First-principles data

According to r²SCAN, the (01-12) surface of Co2Pd3 (R-3m) has a surface formation energy of 1.6 J/m².
At the r²SCAN level, lithium samarium germanide (Li₄Sm₃Ge₄) (Immm) shows a Li a-axis RMS displacement at 298 K of 0.109 Å, an rms displacement of Li along the b axis at 298 K of 0.111 Å, a root-mean-square displacement of lithium along the c axis at 298 K of 0.117 Å, a Sm a-axis RMS displacement at 298 K of 0.078 Å, an rms displacement of Sm along the b axis at 298 K of 0.090 Å and a root-mean-square displacement of samarium along the c axis at 298 K of 0.078 Å.
At the r²SCAN level, Ti₄AlC₂O (P6̄m2) (in the unit cell of Ti₄GaC₂O) shows a K0 of 190 GPa.
According to r²SCAN, titanium manganese iron germanide (TiMnFeGe) (F4̄3m) has an Im ε_inter at ħω = 0.5 eV of 36, an Im ε_inter at ħω = 0.75 eV of 37, an Im ε_inter at ħω = 1 eV of 24, an Im ε_inter at ħω = 1.25 eV of 17, an Im ε_inter at ħω = 1.5 eV of 18 and an Im ε_inter at ħω = 2 eV of 27.
According to HISS, LaPt2Si2 (I4/mmm) has a density of states N(E) averaged over approximately EF ± 0.2 eV of 0.416 states/eV per atom.
At the r²SCAN level, yttrium telluride (Y₂Te₅) (Cmcm) shows a net magnetic moment μ of 0.0 Bohr magnetons per atom.
At the r2SCAN+rVV10 with HSE06 band edges level, monolayer ZrSe₂ contacted by ZrTe₂ (remark: this method failed a lab check: a barrier's change between two contacts, against spectra) shows an electron Schottky barrier of 0.258 eV and a hole Schottky barrier of 0.784 eV.
At the r²SCAN level, the (001) surface of Ba-Ag-Al-Sn compound Ba₂Ag₃AlSn₄ (P4̄m2) (top layer a half-occupied layer of Ba, then Sn) shows an electron work function of 2.4 eV.
At the PBEsol level, titanium vanadium silicide (TiVSi₂) (P2/m) shows an average volume per atom of 13 Å^3/atom.
According to r²SCAN, a dilute As solute in Cu2HgSnS4 (I-42m) (remark: it replaces S; with a chemical potential of -0.48 eV for the replaced atom) has a ΔH_sol (elemental solute reference) of 0.63 eV.
According to r²SCAN, the (011) surface of Ta-Mn-Fe compound TaMn₂Fe₆ (Imm2) has a surface formation energy of 2.2 J/m².
At the HSE06 level, the oxygen vacancy in ordered Hf₀.₅Ti₀.₅O₂ (I4̄m2) (site multiplicity 4, Wyckoff letter e, coordinates 0 0 0.21) (remark: further charges may be stable; By its imaginary polar vibration the perfect crystal would distort at 0 K, and these numbers are for the undistorted form) shows a double donor level (+2/+1) above Ev of 3.50 eV and a double donor level (+2/+1) below Ec of 0.26 eV.
According to r2SCAN+rVV10, CsEr6CI12 (R-3) (at 300 K) has a median mean free path (MFP) of heat-conducting phonons of 22 nm, a κ-weighted median phonon speed of 1.4 km s⁻¹ and a thermal-conductivity-weighted median phonon lifetime of 14 ps.
According to r2SCAN+rVV10, cadmium plutonium chloride (CdPuCl₆) (C2/m) has a m*h (2° off [101̄]) of 1.3 m₀, a m*h (2° off [101]) of 4.4 m₀ and a mh* along b of 11 m₀.
According to PBEsol, Ca2MgSO6 (Fm-3m) has an electron effective mass of 0.48 m₀.
According to r2SCAN with spin–orbit coupling, Ni3Pt4 (R3) has a MAE/V of 3.48 MJ/m³, a MCA energy of 0.69 meV per magnetic atom, a magnetic anisotropy field HK of 17 T, a κ (magnetic hardness) of 4.10, a theoretical maximum energy product of 52 kJ/m³ and a spin magnetization of 0.51 T.